Simulation summary

crystal	space group	functional	remark	result
AlGa4PAs4	Cm	PBEsol+D3	-	volume of the conventional unit cell 445.3 Å³; number of formula units Z 2
ordered Ta0.5Nb0.5P	P4/mmm	PET-MAD-S 1.6 (machine-learned potential)	-	volume of the conventional unit cell 64.99 Å³; number of atoms in the cell 4
GaAl3As4	Cc	DFT (PBEsol)	-	volume of the conventional unit cell 731.9 Å³; number of formula units Z 4
Li3SbSe4	P-43m	DFT-LDA	-	volume of the conventional unit cell 232.9 Å³; number of atoms in the cell 8
CuTaW3S8	P63/mmc	DFT (r2SCAN)	-	volume of the conventional unit cell 456.0 Å³; number of formula units Z 2; volume per atom 17.54 Å³
Hf11MoN16	P-4	r²SCANh	-	volume of the conventional unit cell (Z = 1) 296.5 Å³
BaScIr6Si4	P6/mmm	DFT (PBEsol)	-	volume of the conventional unit cell 197.2 Å³; number of atoms in the cell 12
YNi2Ge	R-3m	SevenNet-l3i5 (machine-learned potential)	-	volume of the conventional unit cell (hexagonal axes) 201.2 Å³; number of formula units Z 3; volume per atom 16.76 Å³
CdZnS2	P-4m2	DFT (r2SCAN)	-	volume of the conventional unit cell 89.25 Å³; number of formula units Z 1
SrGeS3	Pm-3m	hybrid DFT (HSE06)	-	volume of the conventional unit cell (Z = 1) 108.4 Å³
Sc3RhNi2SiGe2	Amm2	DFT (PBEsol)	-	volume of the conventional unit cell (18 atoms) 272.4 Å³; volume per atom 15.13 Å³
NaCd2AlTe4	I-42m	PBE0	-	volume of the conventional unit cell (16 atoms) 556.0 Å³
Cd2Zn3Se5	Imm2	SOGGA	-	volume of the conventional unit cell 486.9 Å³; number of formula units Z 2
Al2S3	Imm2	DFT (r2SCAN)	-	volume of the conventional unit cell 218.3 Å³; number of formula units Z 2
In4NP3	R3m	HSEsol	-	volume of the conventional unit cell (hexagonal axes, Z = 3) 537.3 Å³
Sr2FeCuP2	P-6m2	MS0	not the ground state; doubtful: the cell isn't fully relaxed	volume of the conventional unit cell (Z = 1) 127.6 Å³; volume per atom 21.27 Å³
Na2Cu2Mn2Cl11	P-1	r²SCAN+U	-	volume of the conventional unit cell 394.6 Å³; number of atoms in the cell 17
K2Al2ZrO6	R-3m	DFT (PBE)	-	volume of the conventional unit cell (hexagonal axes) 529.4 Å³; number of atoms in the cell 33; volume per atom 16.04 Å³
cristobalite-type AlPO4	I-4	DFT (PBE)	-	volume of the conventional unit cell 192.6 Å³; number of formula units Z 2
CoRh2Ir	I-4m2	DFT (r2SCAN)	-	volume of the conventional unit cell 106.6 Å³; number of formula units Z 2
Ra7Ca2Mn3V2O20	R-3m	r²SCAN+U	-	volume of the conventional unit cell (hexagonal axes, Z = 3) 1596 Å³
Cs2SnO2	P-1	DFT (r2SCAN)	-	volume of the conventional unit cell 567.5 Å³; number of formula units Z 4
Mo2Ru2CoIrSi6	Fmm2	HISS	-	volume of the conventional unit cell (Z = 4) 709.6 Å³; volume per atom 14.78 Å³
HfTa2NbC4	R3m	DFT (PBEsol)	-	volume of the conventional unit cell (hexagonal axes, Z = 3) 269.9 Å³
Ti3S5Se	R3	r²SCAN+D3(BJ)	-	volume of the conventional unit cell (hexagonal axes) 528.0 Å³; number of formula units Z 3
NaCa2Co3O9	P-3c1	DFT (r2SCAN)	-	volume of the conventional unit cell (30 atoms) 302.4 Å³
CaZn2Sb2	P-3m1	DFT (PBEsol)	-	volume of the conventional unit cell 123.4 Å³; number of atoms in the cell 5
Ag2CaSiSSe3	Cm	PET-OMat-S (machine-learned potential)	-	volume of the conventional unit cell (Z = 2) 418.0 Å³
GeSn4SiN8	Pm	PET-OMAD-S (machine-learned potential)	-	volume of the conventional unit cell (14 atoms) 206.5 Å³; volume per atom 14.75 Å³
MoS2	Imm2	DFT (PBE)	-	volume of the conventional unit cell (18 atoms) 346.3 Å³
CaYSe2	R-3m	DFT (r2SCAN)	-	volume of the conventional unit cell (hexagonal axes) 297.4 Å³; number of formula units Z 3; volume per atom 24.78 Å³
Zr2CoAl3	R-3m	DFT (r2SCAN)	-	volume of the conventional unit cell (hexagonal axes, 18 atoms) 300.6 Å³